Compound	Space group	Case	Method	Tensile surface stress averaged over directions [N/m]
barium carbide (BaC8)	Fddd	(001)-oriented surface, terminated by a half layer of Ba, with 8 C beneath	r²SCAN	1.1
titanium aluminum nitride (Ti2AlN)	R-3m	(10-14)-oriented surface, Ti-terminated, with AlN beneath	r²SCAN	2.6
yttrium selenide (Y6Se5)	C2/m	(001)-oriented surface, terminated by a half layer of Se, with 3 Y beneath	r2SCAN+rVV10	1.4
Zr5In2C3	R-3m	(01-12) surface, ending in In over Zr, Zr, C and ZrC	r²SCAN	1.4
L10 iron palladium(100)	-	terminated by a half layer of Fe, with Pd beneath	r²SCAN	1.6
intermetallic PdPt2(001)	I4/mmm	terminated by a half layer of Pd, with Pt beneath	r²SCAN	1.9
scandium(III) selenide(010)	C2/m	ScSe2-terminated, with Sc2Se2 beneath	r²SCAN	0.0
wurtzite InSb	P63mc	(11-20) surface, ending in InSb over InSb	r2SCAN+rVV10	0.4